First-principles data

Crystal; Space group; Method; C11 [GPa]; C12 [GPa]; C13 [GPa]; C33 [GPa]; C44 [GPa]; C14 [GPa]
rhombohedral Y8CSe3S4; R-3m; r²SCAN; 162; 49.1; 62.3; 150; 73.5; -22.5